Calculated properties

| Crystal | Symmetry | Theory | Result |
|---|---|---|---|
| ruthenium gallium germanide Ru5GaGe4 | P4/mmm | r²SCAN | germanium 4s occupation number per atom 1.3; centroid of the occupied Ge 4s PDOS (E_F = 0) -9.85 eV; germanium 4p occupation number per atom 2.5; centroid of the occupied Ge 4p PDOS (E_F = 0) -4.82 eV |
| intermetallic AgZn8Ga6 | R-3 | r²SCAN | gallium 4p occupation number per atom 2.5; centroid of the occupied Ga 4p PDOS (E_F = 0) -4.10 eV |
| intermetallic Sc4Ru2PtSn | R-3m | r²SCAN | scandium 3d occupation number per atom 1.8; centroid of the occupied Sc 3d PDOS (E_F = 0) -2.46 eV; ruthenium 4d occupation number per atom 7.5; centroid of the occupied Ru 4d PDOS (E_F = 0) -2.16 eV; platinum 5d occupation number per atom 8.9; centroid of the occupied Pt 5d PDOS (E_F = 0) -4.21 eV |
| lithium bismuth protactinium oxide Li2BiPaO6 | R-3 | r²SCAN | protactinium 5f occupation number per atom 1.5; band center ε_5f − E_VBM of occupied Pa states -1.61 eV; oxygen 2p occupation number per atom 4.8; band center ε_2p − E_VBM of occupied O states -1.84 eV |
| Cd2As2PI | C2/c | r²SCAN+rVV10 | iodine 5p occupation number per atom 5.6; band center ε_5p − E_VBM of occupied I states -2.63 eV |
| C18H20N2O4S2 | P-1 | r²SCAN+rVV10 | carbon 2p occupation number per atom 2.9; band center ε_2p − E_VBM of occupied C states -4.54 eV; hydrogen 1s occupation number per atom 0.7; band center ε_1s − E_VBM of occupied H states -5.26 eV; oxygen 2p occupation number per atom 4.8; band center ε_2p − E_VBM of occupied O states -2.91 eV |
| Cu2Sn | Fd-3m | r²SCAN | copper 3d occupation number per atom 9.8; centroid of the occupied Cu 3d PDOS (E_F = 0) -3.26 eV; tin 5s occupation number per atom 1.6; centroid of the occupied Sn 5s PDOS (E_F = 0) -7.09 eV; tin 5p occupation number per atom 2.8; centroid of the occupied Sn 5p PDOS (E_F = 0) -4.36 eV |
| barium lanthanum protactinium arsenide Ba2LaPaAs4 | P2/m | r²SCAN+rVV10 | barium 5p occupation number per atom 6.0; band center ε_5p − E_VBM of occupied Ba states -13.11 eV; lanthanum 5d occupation number per atom 1.9; lanthanum 4f occupation number per atom 0.2; band center ε_4f − E_VBM of occupied La states -1.00 eV; protactinium 6d occupation number per atom 2.9 |
| Y10Si3Se7 | C2/m | r²SCAN | yttrium 4d occupation number per atom 2.1; silicon 3p occupation number per atom 3.3; centroid of the occupied Si 3p PDOS (E_F = 0) -2.08 eV; selenium 4p occupation number per atom 4.6; centroid of the occupied Se 4p PDOS (E_F = 0) -4.85 eV |
| intermetallic La2Mg3Ni2Zn | Cm | r²SCAN | zinc 3d occupation number per atom 10; centroid of the occupied Zn 3d PDOS (E_F = 0) -7.06 eV |
| C4H14CuK2N6O8 | P21/c | r²SCAN+rVV10 | potassium 3p occupation number per atom 6.0; band center ε_3p − E_VBM of occupied K states -12.83 eV; copper 3d occupation number per atom 9.3; band center ε_3d − E_VBM of occupied Cu states -2.50 eV; carbon 2p occupation number per atom 1.5; band center ε_2p − E_VBM of occupied C states -6.93 eV |
| C10H18BF3NO3PS | P-1 | r²SCAN+rVV10 | phosphorus 3p occupation number per atom 2.2; band center ε_3p − E_VBM of occupied P states -4.20 eV; oxygen 2p occupation number per atom 4.8; band center ε_2p − E_VBM of occupied O states -3.07 eV; nitrogen 2p occupation number per atom 3.5; band center ε_2p − E_VBM of occupied N states -5.60 eV |
| ruthenium chromium antimonide Ru2CrSb | Fm-3m | r²SCAN | antimony 5p occupation number per atom 3.2; centroid of the occupied Sb 5p PDOS (E_F = 0) -5.47 eV |
| Pb6As2PI3 | C2/m | r²SCAN+rVV10 | lead 6s occupation number per atom 1.9; centroid of the occupied Pb 6s PDOS (E_F = 0) -8.28 eV; lead 6p occupation number per atom 1.7; arsenic 4s occupation number per atom 1.6; centroid of the occupied As 4s PDOS (E_F = 0) -10.81 eV; arsenic 4p occupation number per atom 3.8 |
| barium strontium indium nitride Ba2Sr2In2N | I4_1/amd | r²SCAN | nitrogen 2p occupation number per atom 4.8; centroid of the occupied N 2p PDOS (E_F = 0) -1.76 eV |
| zinc tin vanadium fluoride ZnSnVF6 | P-31c | r²SCAN+U | zinc 3d occupation number per atom 10; band center ε_3d − E_VBM of occupied Zn states -6.67 eV; tin 5s occupation number per atom 1.9; band center ε_5s − E_VBM of occupied Sn states -5.36 eV; tin 5p occupation number per atom 0.6; band center ε_5p − E_VBM of occupied Sn states -7.03 eV |